When amorphous tantalum yttrium lanthanum oxide (Ta<sub>0.59</sub>Y<sub>0.22</sub>La<sub>0.19</sub>O<sub>2.09</sub>) is calculated with r2SCAN+rVV10 (remark: a learned potential made the glass; this method failed its lab check; its conductivities tend to be low), the Allen-Feldman thermal conductivity (600 K) is 0.817 W/(m K).

We ran PBEsol+DMFT at 600 K with a fixed double counting, paramagnetic on Nb<sub>3</sub>O (space group R-3c, rhombohedral) and found that its paramagnet's gap by DMFT is 0.0 eV, its mass enhancement by DMFT is 1.11, its electronic heat capacity coefficient γ by DMFT, per formula unit is 7.0 mJ/(mol K²), its instantaneous local moment by DMFT is 1.707 μB and its lasting local moment by DMFT is 0.10 μB.